[r2SCAN+rVV10] Zn₄N (Pm-3m): volume of the conventional unit cell (5 atoms) = 68.54 Å³
[r2SCAN+rVV10] In₃SbSe₃ (Pm): volume of the conventional unit cell (Z = 2) = 440.2 Å³
[HSE06] Mg₂HgZnS₄ (R3m): volume of the conventional unit cell (hexagonal axes, 24 atoms) = 546.3 Å³
[r2SCAN+rVV10] KMgHF₂ (Pmma): volume of the conventional unit cell = 124.7 Å³, number of atoms in the cell = 10, volume per atom = 12.47 Å³
[HSE06] Ca₂CN₂O (R-3m): volume of the conventional unit cell (hexagonal axes, Z = 3) = 253.8 Å³
[PET-OMAD-S+D3(BJ) (machine-learned potential)] AlInSi₂S₆ (P312): volume of the conventional unit cell = 192.6 Å³, number of atoms in the cell = 10
[HSE06] Hf₄Nb₃ (I4/mmm): volume of the conventional unit cell (Z = 2) = 288.6 Å³
[PBEsol] VNbO₄ (P2₁/c): volume of the conventional unit cell (12 atoms) = 129.5 Å³